First-principles data

formula, space group, case, theory, remark, result
NiSn, C2/m, -, PBEsol, -, θ_D from the mean sound velocity 341.6 K
C₁₂H₁₂Cl₂CuN₄O₁₀, P-1, -, r2SCAN+rVV10, -, "m*_DOS (electrons) 17 m_e; electron effective density of states (Nc) at 300 K 1.8e+21 cm⁻³; energy difference from the first conduction band to the next with the same spin 0.49 eV; energy offset to the CBM of the other spin channel 0.48 eV; m*_DOS,h 16 m_e; effective density of states in the valence band at 300 K 1.5e+21 cm⁻³"
Mn4B2S6O25, P-3, "(0001) surface, ending in Mn over 3 O", r2SCAN+U, -, computed forbidden gap width at the crystal surface 3.65 eV
Rb2SiOS2, C2/m, -, r2SCAN+rVV10 shifted to the HSE06 gap, -, refractive index n_b at 589 nm 1.73; RI at 589 nm (58° from the c axis) 1.79; index of refraction at 18° to the a-axis for a wavelength of 589 nm 1.91
Mg₆Pd₂Au, P-3m1, -, r2SCAN, -, CIELAB lightness L* 88; a* 1; colour coordinate b* 4; CIELAB chroma C* 4
ThCo2Si2, I4/mmm, -, r2SCAN, -, ρλ product along the least favorable axis 15.7 ×10⁻¹⁶ Ω m²; transport spin polarization 25 %
TiWVC3, P3m1, -, HSE12s, -, lowest optical-branch frequency at the BZ center (negative for an imaginary mode) 116.2 cm-1
BaCa2Y6O12, P-6, electrons, r2SCAN + SOC, -, max. power factor/τ (T = 300 K) 11 ×10¹⁰ W/(m K² s); max. power factor/τ (T = 600 K) 19 ×10¹⁰ W/(m K² s); max. power factor/τ (T = 900 K) 24 ×10¹⁰ W/(m K² s)
C₁₁H₁₄N₂O₂, C2/c, -, r2SCAN+rVV10, -, average QTAIM charge of C 0.36 e; average QTAIM charge of H 0.07 e; average QTAIM charge of O -1.20 e; average QTAIM charge of N -1.34 e
Hf2FePd9, P-3m1, -, HISS, not the ground state, "near-Fermi-level density of states (DOS, window half-width ≈ 0.4 eV) 0.152 states/eV per atom; spin polarization near E_F -5.70 %; maximum spin magnetic moment on a single atom 4.034 μB; energy relative to the composition-weighted average of FePd₃ and HfPd₃ in their Pm-3m forms -26.37 meV per atom"
K₃B₆O₁₀Br, R3m, point defect Ba_K, r2SCAN with HSE06 band edges, -, trap level E_t − E_v (+/0) 5.52 eV; trap depth E_c − E_t (+/0) 1.13 eV; trap level E_t − E_v (0/−) 6.41 eV; trap depth E_c − E_t (0/−) 0.24 eV
La₄₀O₆₀ glass, -, "point defect Ru_La, averaged over sites", r2SCAN, the same calculation in HSE06 failed its lab check; a learned potential made the glass, trap level E_t − E_v (3+/2+) 0.21 eV; trap level E_t − E_v (2+/+) 1.56 eV; trap level E_t − E_v (+/0) 1.70 eV; trap level E_t − E_v (0/−) 2.31 eV
Sr₂PbO₄, Pbam, 300 K, r2SCAN, -, lattice thermal conductivity κ_L in the a direction 5.9 W/m-K; κ_lat (b axis) 6.0 W/m-K; κ_L along c 8.9 W/m-K
Ca8Sb5S, I-4, -, r2SCAN+rVV10, -, number of 5s electrons per antimony atom in filled states 1.8; mean energy of the filled antimony 5s states measured from the Fermi level -8.29 eV; number of 5p electrons per antimony atom in filled states 4.8; mean energy of the filled antimony 5p states measured from the Fermi level -1.34 eV; number of 3p electrons per sulfur atom in filled states 5.4; mean energy of the filled sulfur 3p states measured from the Fermi level -3.01 eV
LiCuSnO₄, C2/m, -, r2SCAN, -, average QTAIM charge of Li 0.91 e; average QTAIM charge of Cu 1.37 e; average QTAIM charge of Sn 2.52 e; average QTAIM charge of O -1.20 e
TlReOBr₄, C2/m, -, r2SCAN+rVV10, -, magnetization M 0.00 Bohr magnetons per atom
MgCr4S8, R3m, -, r2SCAN, -, DOS at the Fermi level 0.23 per eV per atom
ZnHfN2, P3m1, electrons, r2SCAN + SOC, -, "Seebeck coefficient (1e+18 cm⁻³ doping, 900 K) -831 uV/K; Seebeck coefficient (1e+19 cm⁻³ doping, 900 K) -632 uV/K; Seebeck coefficient (1e+20 cm⁻³ doping, 900 K) -434 uV/K; Seebeck coefficient (1e+21 cm⁻³ doping, 900 K) -236 uV/K"
ZrIr3B4, P63/m, -, r2SCAN, -, ρλ product along the least favorable axis 28.3 ×10⁻¹⁶ Ω m²
AgSnSe₂, P4/mmm, -, r2SCAN, -, number of 4d electrons per silver atom in filled states 9.8; mean energy of the filled silver 4d states measured from the Fermi level -3.72 eV; number of 5s electrons per tin atom in filled states 1.7; mean energy of the filled tin 5s states measured from the Fermi level -6.39 eV; number of 5p electrons per tin atom in filled states 1.9; number of 4p electrons per selenium atom in filled states 4.6
Y₅Ir₂O₁₂, C2/m, "(001) slab, outermost layer a half layer of Ir, subsurface 2 O", r2SCAN, -, direction-averaged surface stress (tensile positive) 4.6 N/m
AgHgPuO₅, C2/c, -, r2SCAN, -, electron effective mass at 5° from [101] 1.7 m_e; electron effective mass at 4° from [10−1] 6.0 m_e; effective mass of electrons along the crystallographic b axis 17 m_e
CaTiVO₅, C2/c, -, HSE06, -, high-frequency dielectric constant 4.68; refr. index 2.16; optical anisotropy Δn 0.106; below-gap reflectance 0.135; electronic polarisability 12.9 Å³ per formula unit
La₄Ag₃O₄S₄, I-42m, -, r2SCAN, -, interband imaginary permittivity ε″ at 3 eV 0.64; interband imaginary permittivity ε″ at 5 eV 6.3